Simulation summary

Within MACE-MPA-0 (machine-learned potential), InGa2Al3As6 (P31m) is found to have a volume of the unit cell of 294.0 Å³ and a number of atoms in the cell of 12.

Within r2SCAN+rVV10, ordered Hf0.5Zr0.5Br2 (P-6m2, hexagonal) is found to have a volume of the unit cell (6 atoms) of 146.7 Å³ and a volume per atom of 24.45 Å³.

Cd2HgSeTe2 (I-4m2, tetragonal) was studied in r2SCAN, where its volume of the unit cell (Z = 2) equals 397.7 Å³.

Cd3Hg3SSe5 (P3m1, trigonal) was studied in M06-SX, where its volume of the unit cell equals 341.8 Å³ and its number of formula units Z equals 1.

Within PET-MAD-S 1.6 (machine-learned potential), LiBiSe2 (P4mm, tetragonal) is found to have a volume of the unit cell of 101.7 Å³ and a number of atoms in the cell of 4.

Within r2SCAN+rVV10, La3PtSn (Pnma, orthorhombic) is found to have a volume of the unit cell of 629.2 Å³ and a number of formula units Z of 4.

Within PBE, filled skutterudite LaOs4P12 (Im-3, cubic) is found to have a volume of the unit cell (34 atoms) of 539.2 Å³.

Within rVV10, BiBr3 (R-3, rhombohedral) is found to have a volume of the unit cell (hexagonal axes, Z = 6) of 846.6 Å³.

SmPd2Bi (Fm-3m) was studied in r2SCAN, where its volume of the unit cell (Z = 4) equals 336.5 Å³ and its volume per atom equals 21.03 Å³.

Within r2SCAN, Ag2CdSnSe4 (Fmm2, orthorhombic) is found to have a volume of the unit cell of 897.0 Å³ and a number of formula units Z of 4.

Within r2SCAN, TaNbMo6 (P4/mmm, tetragonal) is found to have a volume of the unit cell of 129.0 Å³ and a number of formula units Z of 1.

KRu2Ge2 (I4/mmm) was studied in r2SCAN, where its volume of the unit cell equals 202.1 Å³, its number of formula units Z equals 2 and its volume per atom equals 20.21 Å³.

Mg3BN3 (P4/mmm) was studied in r2SCAN, where its volume of the unit cell equals 74.62 Å³ and its number of formula units Z equals 1.

Within r2SCAN, Te (R-3, rhombohedral) is found to have a volume of the unit cell (hexagonal axes) of 668.3 Å³, a number of atoms in the cell of 18 and a volume per atom of 37.13 Å³.

Within LDA, C3H5NSe2 (P-1, triclinic) is found to have a volume of the unit cell (Z = 2) of 255.2 Å³.

TeO2Cl2 (Fdd2, orthorhombic) was studied in HSE06+D3(BJ), where its volume of the unit cell equals 965.8 Å³ and its number of formula units Z equals 8.

LuPt2In (Fm-3m) was studied in r2SCAN, where its volume of the unit cell equals 297.4 Å³ and its number of formula units Z equals 4.

Cd3HgSeTe3 (Pmm2, orthorhombic) was studied in OFR2, where its volume of the unit cell equals 261.8 Å³ and its number of formula units Z equals 1.

Within PBEsol, CaAl2Te4 (P4/nbm, tetragonal) is found to have a volume of the unit cell (14 atoms) of 422.6 Å³.

Within r2SCAN+U, Cr2O3 (Pccn, orthorhombic) is found to have a volume of the unit cell (Z = 4) of 193.4 Å³.

Within PBE, Na2TeO (P31m, trigonal) is found to have a volume of the unit cell of 289.3 Å³ and a number of atoms in the cell of 12.

HfZrN2 (P-6m2, hexagonal) was studied in PBEsol, where its volume of the unit cell equals 46.32 Å³ and its number of formula units Z equals 1.

Within PET-MAD-S 1.6 (machine-learned potential), ordered Cd0.5Hg0.5Se0.5Te0.5 (P3m1, trigonal) is found to have a volume of the unit cell (4 atoms) of 129.2 Å³.

Within RPBE, Sr2Ti2Sb2OF2 (I4/mmm, tetragonal) is found to have a volume of the unit cell (Z = 2) of 376.9 Å³ and a volume per atom of 20.94 Å³.

Heusler MnFe2Si was studied in PBEsol, where its volume of the unit cell (16 atoms) equals 168.3 Å³.

Within PET-OMAD-S (machine-learned potential), Al (Pa-3, cubic) is found to have a volume of the unit cell of 135.0 Å³ and a number of atoms in the cell of 8.

ordered InSe0.75S0.25 (P-6m2, hexagonal) was studied in PBE+D3(BJ), where its volume of the unit cell equals 454.9 Å³ and its number of atoms in the cell equals 16.

Sn7Ge (P-43m, cubic) was studied in r2SCAN, where its volume of the unit cell equals 269.5 Å³, its number of formula units Z equals 1 and its volume per atom equals 33.68 Å³.

B2O3 (C2) was studied in PBE, where its volume of the unit cell (Z = 8) equals 1141 Å³.

TaNbCN (Cm, monoclinic) was studied in PBEsol, where its volume of the unit cell equals 87.42 Å³ and its number of formula units Z equals 2.

Ti2O3 (R-3m, rhombohedral) was studied in PBE, where its volume of the unit cell (hexagonal axes, 15 atoms) equals 352.9 Å³ and its volume per atom equals 23.52 Å³.

Within r2SCAN, La2Si (Cmcm, orthorhombic) is found to have a volume of the unit cell of 371.9 Å³ and a number of formula units Z of 4.